DFT results

Calculations on Pd1 Ti2 Zn8 [C2/m, monoclinic] with r2SCAN yield a relative change in magnetic moment per unit volumetric strain, (dM/M)/(dV/V) of 1.57 and a bulk modulus of 112 GPa.
Calculations on Fm-3m Al(100) on R-3m BaGeF6(10-10), fit 4 with r²SCAN+rVV10 yield a shortest nearest-neighbor distance across the interface of 1.99 Å and an interface dipole Δ of 0.454 eV.
Calculations on H at an interstitial site (Hᵢ) in In3 O8 P2 [I4̄3d, cubic] (under the most favorable growth conditions for the defect) with r²SCAN with HSE06 band edges yield a defect formation energy at the valence band maximum (q = +1) of -1.21 eV and a defect formation energy at the valence band maximum (q = -1) of 5.55 eV.
With HSE06+SOC, we obtain for free holes in Al1 P1 Si1 Sr2 [P2₁/m, monoclinic] a S at carrier concentration 1e+18 cm⁻³ and T = 300 K of 416 μV/K, a S at carrier concentration 1e+19 cm⁻³ and T = 300 K of 226 μV/K and a S at carrier concentration 1e+20 cm⁻³ and T = 300 K of 82 μV/K.
With r2SCAN, we obtain for Th2U2N7 [Fd-3m] a DOS at EF of 0.57 per eV per atom.
With r2SCAN, we obtain for Ge2 Mg6 Si1(0 0 1) [Immm, orthorhombic] (top layer Mg₂Ge, then Mg₂Si) a Δz of surface Mg (positive away from the slab center) of -0.10 Å and a Δz of surface Ge (positive away from the slab center) of 0.04 Å.
Calculations on Ag1 As1 Ca2 O6 [Cmc2₁, orthorhombic] with r²SCAN shifted to the HSE06 gap yield a photon energy at which the direct absorption coefficient reaches 1 μm⁻¹ of 3.05 eV, a calculated absorption onset relative to the band gap of 0.29 eV, a photon energy at which the direct absorption coefficient reaches 10 μm⁻¹ of 3.45 eV, an α at 589 nm (direct transitions only) of 0.00 per μm and an ideal PCE at 0.5 μm absorber thickness (direct transitions only) of 3.7 %.
Calculations on PdCu₃/AlGaN₂ (0001) with r2SCAN yield a specific interface energy γi of 1.48 J/m^2.
With LDA, we obtain for MgZrRu4 [F-43m] (+3% biaxial strain in the (001) plane) a calculated band-gap energy of 0.00 eV.
Calculations on Al1 Cu2 In1 Te4 [I4̄, tetragonal] with r²SCAN+SOC yield a split-off energy Δso of 0.50 eV, a valence-band spin-splitting energy of 0.00 meV, a spin splitting of the conduction band of 0.00 meV and a coefficient α of the linear-in-k spin splitting in the conduction band of 0.11 eV Å.
With PBEsol, we obtain for Ga1 Lu1 O3 [R3̄c, rhombohedral] a formation energy per atom of -2.70 eV atom⁻¹.
Calculations on SrRu2S6 [P-31m] with r2SCAN yield a bulk modulus of 98 GPa.